thallium manganese iron chloride TlMnFeCl6 (P312); r2SCAN+U+rVV10 shifted to the HSE06 gap; real part of the refractive index at 589 nm with the electric field perpendicular to c: 2.24; RI at 589 nm (along c): 2.20
TlRuTeO6 (P312); r2SCAN shifted to the HSE06 gap; real part of the refractive index at 589 nm with the electric field perpendicular to c: 2.72; RI at 589 nm (along c): 2.83